| formula | space group | functional | result |
|---|---|---|---|
| orthorhombic Rb5Au3O2 | Pbam | r2SCAN+rVV10 | rms displacement at 298 K (Rb, a) 0.166 Å; rms displacement at 298 K (Rb, b) 0.162 Å; rms displacement at 298 K (Rb, c) 0.166 Å; rms displacement at 298 K (Au, a) 0.171 Å; rms displacement at 298 K (Au, b) 0.163 Å; rms displacement at 298 K (Au, c) 0.160 Å |
| KSrBe2(BO3)2F | P63/m | r²SCAN | rms displacement at 298 K (B, c) 0.092 Å; rms displacement at 298 K (B, perpendicular to c) 0.070 Å; rms displacement at 298 K (O, c) 0.133 Å; rms displacement at 298 K (O, perpendicular to c) 0.078 Å; rms displacement at 298 K (F, c) 0.085 Å; rms displacement at 298 K (F, perpendicular to c) 0.136 Å |
| rhombohedral MnSc2HfS6 | R3 | r²SCAN | rms displacement at 298 K (S, c) 0.094 Å; rms displacement at 298 K (S, perpendicular to c) 0.090 Å |
| orthorhombic PdSn | - | r²SCAN | rms displacement at 298 K (Pd, a) 0.086 Å; rms displacement at 298 K (Pd, b) 0.090 Å; rms displacement at 298 K (Pd, c) 0.090 Å; rms displacement at 298 K (Sn, a) 0.084 Å; rms displacement at 298 K (Sn, b) 0.082 Å; rms displacement at 298 K (Sn, c) 0.088 Å |
| hexagonal AuAlS2 | P63/mmc | r²SCAN | rms displacement at 298 K (Au, c) 0.072 Å; rms displacement at 298 K (Au, perpendicular to c) 0.142 Å; rms displacement at 298 K (Al, c) 0.090 Å; rms displacement at 298 K (Al, perpendicular to c) 0.085 Å; rms displacement at 298 K (S, c) 0.070 Å; rms displacement at 298 K (S, perpendicular to c) 0.086 Å |
| orthorhombic MgPt3O6 | Cmmm | r²SCAN | rms displacement at 298 K (O, a) 0.065 Å; rms displacement at 298 K (O, b) 0.066 Å; rms displacement at 298 K (O, c) 0.068 Å |
| tetragonal AgCuAl2Te4 | I-4 | r2SCAN+rVV10 | rms displacement at 298 K (Ag, c) 0.151 Å; rms displacement at 298 K (Ag, perpendicular to c) 0.152 Å; rms displacement at 298 K (Cu, c) 0.140 Å; rms displacement at 298 K (Cu, perpendicular to c) 0.139 Å; rms displacement at 298 K (Al, c) 0.109 Å; rms displacement at 298 K (Al, perpendicular to c) 0.113 Å |
| beta-Hf2O(PO4)2 | - | r²SCAN | rms displacement at 298 K (O, a) 0.097 Å; rms displacement at 298 K (O, b) 0.090 Å; rms displacement at 298 K (O, c) 0.086 Å |
| hexagonal Ba3MgPt2O9 | P63/mmc | r²SCAN | rms displacement at 298 K (Ba, c) 0.095 Å; rms displacement at 298 K (Ba, perpendicular to c) 0.084 Å; rms displacement at 298 K (Mg, c) 0.075 Å; rms displacement at 298 K (Mg, perpendicular to c) 0.075 Å; rms displacement at 298 K (Pt, c) 0.064 Å; rms displacement at 298 K (Pt, perpendicular to c) 0.062 Å |
| monoclinic CaVSi2O6 | C2/c | r2SCAN+U | rms displacement at 298 K (Ca, a) 0.101 Å; rms displacement at 298 K (Ca, b) 0.078 Å; rms displacement at 298 K (Ca, c) 0.085 Å; rms displacement at 298 K (V, a) 0.063 Å; rms displacement at 298 K (V, b) 0.064 Å; rms displacement at 298 K (V, c) 0.067 Å |
| trigonal La6MnSn2S14 | P3 | r²SCAN | rms displacement at 298 K (S, c) 0.103 Å; rms displacement at 298 K (S, perpendicular to c) 0.098 Å |
| alpha-CaAlF5 | - | r²SCAN | rms displacement at 298 K (F, a) 0.125 Å; rms displacement at 298 K (F, b) 0.123 Å; rms displacement at 298 K (F, c) 0.119 Å |
| orthorhombic ordered Mg0.75Zn0.25O | Cmmm | r²SCAN | rms displacement at 298 K (Mg, a) 0.065 Å; rms displacement at 298 K (Mg, b) 0.065 Å; rms displacement at 298 K (Mg, c) 0.064 Å; rms displacement at 298 K (Zn, a) 0.068 Å; rms displacement at 298 K (Zn, b) 0.068 Å; rms displacement at 298 K (Zn, c) 0.069 Å |
| tetragonal Mn2AlSi | I4/mmm | r²SCAN | rms displacement at 298 K (Mn, c) 0.076 Å; rms displacement at 298 K (Mn, perpendicular to c) 0.068 Å; rms displacement at 298 K (Al, c) 0.069 Å; rms displacement at 298 K (Al, perpendicular to c) 0.072 Å; rms displacement at 298 K (Si, c) 0.076 Å; rms displacement at 298 K (Si, perpendicular to c) 0.068 Å |
| rhombohedral Sr3GdRhO6 | R-3c | r²SCAN | rms displacement at 298 K (Sr, c) 0.075 Å; rms displacement at 298 K (Sr, perpendicular to c) 0.075 Å; rms displacement at 298 K (Gd, c) 0.058 Å; rms displacement at 298 K (Gd, perpendicular to c) 0.067 Å; rms displacement at 298 K (Rh, c) 0.052 Å; rms displacement at 298 K (Rh, perpendicular to c) 0.058 Å |
| hexagonal KSnAs | P63mc | r2SCAN+rVV10 | rms displacement at 298 K (K, c) 0.149 Å; rms displacement at 298 K (K, perpendicular to c) 0.152 Å; rms displacement at 298 K (Sn, c) 0.117 Å; rms displacement at 298 K (Sn, perpendicular to c) 0.125 Å; rms displacement at 298 K (As, c) 0.136 Å; rms displacement at 298 K (As, perpendicular to c) 0.116 Å |